Simulation summary

At the DFT-PBEsol level, ScPtCuIn (F-43m) shows an enthalpy of formation of -0.66 eV per atom.

At the DFT-r2SCAN level, orthorhombic Cu₃Ge shows an average linear thermal expansion coefficient at 300 K of 18.9 10⁻⁶/K, a coefficient of thermal expansion at 300 K in the full quasiharmonic approximation of 22.0 10⁻⁶/K, an electronic thermal expansion coefficient αel of 0.1 10⁻⁶/K, an average Gruneisen parameter at 300 K of 2.47, an isochoric temperature derivative of pressure at 300 K of 7.9 MPa/K and a relative volume increase due to zero-point motion of 0.61 % of volume.

According to r2SCAN+rVV10, cubic lanthanum monotelluride (100) on eulytite-type bismuth germanate (100) (remark: this method failed a lab check: work of separation) has an ideal work of separation (W_sep) of 1.99 J/m².

At the r2SCAN + SOC level, In₂MgSe₂Te₂ (C2) shows an intrinsic electrical conductivity divided by the relaxation time at 900 K of 0.00059 ×10¹⁸ per Ω m s.

At the r2SCAN+rVV10 level, Cl₆KOs (R3̄) shows a magnitude of e²qQ/h at the Cl site of 36.7 MHz and a Cl NQR frequency ν_NQR (highest line) of 18.4 MHz.

According to DFT-r2SCAN, DyNiIn (P-62m) has an avg. Bader charge (Dy) of 1.46 e, an avg. Bader charge (Ni) of -1.08 e and an avg. Bader charge (In) of -0.38 e.

At the r2SCAN+rVV10 with HSE06 band edges level, P63/mmc V2AlC(0001) on P21/c LaTaO4(001) (remark: this method failed a lab check: a barrier's change between two metals on one substrate) shows an n-type SBH of 1.29 eV and a p-type SBH of 3.71 eV.

At the r2SCAN+rVV10 level, hexagonal tantalum disulfide (0001) on hexagonal cadmium selenide (0001)A (remark: this method failed a lab check: work of separation) shows an ideal work of separation (W_sep) of 0.370 J/m².

At the DFT-r2SCAN level, a (100)-oriented surface of CoP₃Si₃ (P2₁) (top layer a half-occupied layer of Si, then P, from the bulk band edges) shows an E_vac − E_CBM of 4.14 eV.

According to r2SCAN+rVV10, Fr2AgAmI6 (Fm-3m) has an Ag 4d orbital occupancy per atom of 9.9, an EF-referenced center of mass of the occupied Ag 4d partial DOS of -3.39 eV, an Am 6d orbital occupancy per atom of 2.0, an Am 5f orbital occupancy per atom of 6.5, an EF-referenced center of mass of the occupied Am 5f partial DOS of -0.60 eV and an I 5p orbital occupancy per atom of 5.4.

According to DFT-r2SCAN, CeIrSi₃ (I4mm) (lattice fixed to that of LuIrSi₃) has a min. optical phonon freq. at Γ (imag. as negative) of 112.4 cm-1.

At the DFT-r2SCAN level, SrY3Pt8 (P3m1) shows a Fermi-level DOS projected onto Sr 4d orbitals (per eV per Sr atom) of 0.34, a Fermi-level DOS projected onto Y 4d orbitals (per eV per Y atom) of 0.57 and a Fermi-level DOS projected onto Pt 5d orbitals (per eV per Pt atom) of 0.38.

According to DFT-r2SCAN, Sr2CaPd8Pt (R-3m) has a principal EFG component Vzz at the Sr site of 1.08 ×10²¹ V/m², an electric field gradient asymmetry η at the strontium nucleus of 0.00, a magnitude of e²qQ/h at the Sr site of 7.97 MHz, a Sr NQR frequency ν_NQR (highest line) of 1.33 MHz, a principal EFG component Vzz at the Ca site of 3.01 ×10²¹ V/m² and an electric field gradient asymmetry η at the calcium nucleus of 0.00.

According to DFT-r2SCAN, Co3NiSi8 (Pm-3m) has a one-dimensional r.m.s. amplitude of vibration of cobalt atoms at 0 K of 0.037 angstrom, a one-dimensional r.m.s. amplitude of vibration of nickel atoms at 0 K of 0.038 angstrom and a one-dimensional r.m.s. amplitude of vibration of silicon atoms at 0 K of 0.046 angstrom.

At the DFT-r2SCAN level, the (102) surface of AgAlSi2As4 (I-4) (remark: may be polar) shows a specific surface energy of 0.66 J/m².

According to DFT-r2SCAN, GeMg₂P₄Pb (I4̄) has a min. optical phonon freq. at Γ (imag. as negative) of 82.15 cm-1.

At the r2SCAN+rVV10 level, Br₈Li₃Pu (C2/m) shows an enthalpy of formation of -1.44 eV per atom.

At the DFT-HSE06 level, a Hfᵢ center in Hf₃N₂O₃ (Cmcm) (remark: further charges may be stable) shows an E(3+/4+) - E_VBM of 2.75 eV, an E_CBM - E(3+/4+) of 1.82 eV, an E(2+/3+) - E_VBM of 3.00 eV, an E_CBM - E(2+/3+) of 1.57 eV, an E(1+/2+) - E_VBM of 3.17 eV and an E_CBM - E(1+/2+) of 1.41 eV.

According to r2SCAN+U, F₆FeLiMn (P321) has a Curie point of 224 K, a TMF of 322 K, a Curie-Weiss temperature θCW of -361 K and a bandwidth of spin-wave excitations of 35 meV. In experiments on it, the Curie temperature is 112.7 K (β, ferrimagnet; ordering of 2d sublattice, 1a Fe unsplit to 4.2 K, Mössbauer spectroscopy).

At the r2SCAN+rVV10 level, C₁₂H₇N₃OS (Cc) shows a shear elastic modulus of 6.4 GPa, a Young's modulus of 16.5 GPa, a negative ratio of transverse to axial strain of 0.29, a mass per unit volume of 1.52 g/cm^3, a modulus of hydrostatic compression of 12.6 GPa and a universal anisotropy index A^U of 1.5.

According to DFT-r2SCAN, F₆Mg₂Sn (P3̄1m) (temp. 300 K) has a lattice contribution to the thermal conductivity of 2.3 W m⁻¹ K⁻¹, a κL (isotopically pure) of 2.3 W m⁻¹ K⁻¹, a lattice contribution to the thermal conductivity with 100 nm grains of 2.2 W m⁻¹ K⁻¹, a lattice thermal diffusivity (D_lat) of 0.89 mm²/s, a heat capacity at constant volume (Cv) of 2.62 MJ/(m³ K) and a Cv-weighted anharmonic phonon linewidth as % of frequency of 5.6.

According to DFT-r2SCAN, C₁₂Gd₈Rh₅ (C2/m) (remark: metallic, and in good metals electrons carry most of the heat) has a Pugh's ratio B/G of 1.95, a longitudinal wave velocity of 4.76 km/s, a transverse acoustic velocity of 2.62 km/s, an average sound velocity of 2.92 km/s, a T_Debye of 352 K and an amorphous limit of the lattice thermal conductivity of 0.91 W m⁻¹ K⁻¹.

At the r2SCAN+U level, CoF₂O₃W (Cmcm) shows an energy separation to the next valence band of the same spin of 0.00 eV.

At the DFT-r2SCAN level, Ga₃GePt₄Sr₂ (P4̄m2) shows a Fermi-level DOS projected onto Sr 4d orbitals (per eV per Sr atom) of 0.38, a Fermi-level DOS projected onto Pt 5d orbitals (per eV per Pt atom) of 0.33, a Fermi-level DOS projected onto Ga 4s orbitals (per eV per Ga atom) of 0.081, a Fermi-level DOS projected onto Ga 4p orbitals (per eV per Ga atom) of 0.39, a Fermi-level DOS projected onto Ge 4s orbitals (per eV per Ge atom) of 0.032 and a Fermi-level DOS projected onto Ge 4p orbitals (per eV per Ge atom) of 0.58.